Computed values

With SevenNet-0 (machine-learned potential), we obtain for TaZrC2 (R3m) a cell volume (hexagonal axes) of 148.3 Å³ and a number of formula units Z of 3.
With r2SCAN+rVV10, we obtain for Mg2GeSiAs4 (I-4) a cell volume of 380.8 Å³, a number of atoms in the cell of 16 and a volume per atom of 23.80 Å³.
With SevenNet-l3i5 (machine-learned potential), we obtain for Cd5S4Se (R3m) a cell volume (hexagonal axes) of 807.5 Å³, a number of formula units Z of 3 and a volume per atom of 26.92 Å³.
Calculations on Mg2NbN3 (C2/c) with HSE06 yield a cell volume (24 atoms) of 292.2 Å³.
Calculations on AgAl5 (P2/m) with LDA yield a cell volume (6 atoms) of 95.11 Å³.
With AM05, we obtain for Ba3Zn2P4 (C2/m) a cell volume of 450.2 Å³ and a number of atoms in the cell of 18.
With BEEF-vdW, we obtain for MgTiZn2 (Fm-3m) a cell volume of 264.0 Å³ and a number of atoms in the cell of 16.
With PBEsol, we obtain for LaAg2Al2 (I4/mmm) a cell volume (Z = 2) of 208.9 Å³.
Calculations on Ba2HgZnO2Se2 (P3m1) with r2SCAN yield a cell volume of 195.4 Å³, a number of formula units Z of 1 and a volume per atom of 24.43 Å³.
With r2SCAN, we obtain for Ir2NiCuAl4 (Cmmm) a cell volume of 206.2 Å³, a number of atoms in the cell of 16 and a volume per atom of 12.89 Å³.
With HSE06, we obtain for Dion–Jacobson RbLaTa2O7 a cell volume of 169.5 Å³ and a number of formula units Z of 1.
Calculations on Re3Te2Cl5 (I-4) with r2SCAN+rVV10 yield a cell volume of 1040 Å³ and a number of formula units Z of 4.
With MACE-MPA-0 (machine-learned potential), we obtain for LiBiTi2O6 (R3) a cell volume (hexagonal axes, Z = 3) of 353.4 Å³.
With r2SCAN+rVV10, we obtain for Zr3Cu4Ge6 (I4/mmm) a cell volume (Z = 2) of 412.9 Å³ and a volume per atom of 15.88 Å³.
Calculations on WSeBr4 (I4) with r2SCAN+rVV10 yield a cell volume of 375.2 Å³ and a number of atoms in the cell of 12.
Calculations on Ca2VO3 (C2/m) with HSEsol yield a cell volume of 142.5 Å³ and a number of formula units Z of 2.
With r2SCAN, we obtain for Ba2Cu2TeSF2 (P4mm) a cell volume (8 atoms) of 168.5 Å³.
Calculations on ErIrSi3 (I4mm) with PET-OMat-S (machine-learned potential) yield a cell volume (Z = 2) of 170.6 Å³.
With SevenNet-0+D3(BJ) (machine-learned potential), we obtain for BiSbSeTe2 (R3m) a cell volume (hexagonal axes) of 462.9 Å³ and a number of formula units Z of 3.
With r2SCAN+rVV10, we obtain for spinel CdGa2O4 (Fd-3m) a cell volume (Z = 8) of 633.9 Å³.
With MACE-MPA-0 (machine-learned potential), we obtain for YSc5N6 (P-3m1) a cell volume (12 atoms) of 144.9 Å³.
With r2SCAN+U, we obtain for FeHf(BO3)2 (P-1) a cell volume (Z = 1) of 100.7 Å³.
With PBE, we obtain for CsAgZrSe3 (Cmcm) a cell volume (24 atoms) of 696.2 Å³.
With HSE06, we obtain for FrRbK2Br3Cl (Pm) a cell volume (Z = 1) of 325.8 Å³.